First-principles data

We ran PBEsol with spin–orbit coupling on SrMg2Au [Cmcm] and found that its Eliashberg coupling constant λ is 0.29, its Σλ_ν/λ for the three lowest phonon branches (ν = 1–3) is 22 %, its superconducting T_c is 0.00 K, its superconducting critical temperature T_c (anisotropic calculation) is 0.00 K, its electronic heat capacity coefficient renormalised by electron-phonon coupling is 7.0 mJ/(K² mol of formula units) and its electronic density of states N(E_F) for both spin directions is 0.57 per eV per atom.
When Ba3RhC3N3 [P63/m] (external pressure of 6 GPa) is calculated with CHGNet 0.3.0 (machine-learned potential), the V/N is 18.4 Å³/atom.
When Li incorporated on the Ca sublattice in double perovskite tricalcium tellurate (2a site, fractional coordinates 0, 0, 0, growth limit where the defect forms most readily) is calculated with r2SCAN with HSE06 band edges (remark: further charges may be stable), the E_form (E_F at midgap) is -0.01 eV.
We ran r²SCAN on Rb2CaH4 [I4/mmm] and found that its average on-site harmonic force constant for rubidium is 25 N/m, its average on-site harmonic force constant for calcium is 105 N/m and its average on-site harmonic force constant for hydrogen is 33 N/m.